{"compound": "triclinic Ba7Sr8PdO32", "space_group": "No. 1", "method": "r²SCAN0", "magnetic moment per atom [μ_B/atom]": 0.0}
{"compound": "orthorhombic Co3Fe2Th", "space_group": "No. 65", "method": "r2SCAN", "magnetic moment per atom [μ_B/atom]": 1.5}
{"compound": "monoclinic Sr5C4S", "space_group": "No. 8", "method": "r2SCAN", "magnetic moment per atom [μ_B/atom]": 0.0}
{"compound": "tetragonal Pu3LaK4O12", "space_group": "No. 139", "method": "r2SCAN", "magnetic moment per atom [μ_B/atom]": 0.2}
{"compound": "cubic Mn4NbTi", "space_group": "No. 216", "method": "PBEsol+SOC", "magnetic moment per atom [μ_B/atom]": 0.5}
{"compound": "trigonal PaVP2O8", "space_group": "No. 164", "method": "r²SCAN+U", "magnetic moment per atom [μ_B/atom]": 0.0}
{"compound": "monoclinic Mg3Si4B6F40", "space_group": "No. 5", "method": "r2SCAN", "magnetic moment per atom [μ_B/atom]": 0.0}
{"compound": "hexagonal Ag3F4", "space_group": "No. 176", "method": "r2SCAN", "magnetic moment per atom [μ_B/atom]": 0.1}
{"compound": "tetragonal Ag2Lu5Sb", "space_group": "No. 140", "method": "r²SCAN+rVV10", "magnetic moment per atom [μ_B/atom]": 0.0}
{"compound": "cubic In2Fe6N", "space_group": "No. 225", "method": "HSE06", "magnetic moment per atom [μ_B/atom]": 1.8}
{"compound": "tetragonal Cu5NiPt4", "space_group": "No. 123", "system": "+1% biaxial strain parallel to (001)", "method": "LAK", "magnetic moment per atom [μ_B/atom]": 0.1}
{"compound": "orthorhombic Nb2CdO6", "space_group": "No. 60", "method": "r2SCAN", "magnetic moment per atom [μ_B/atom]": 0.0}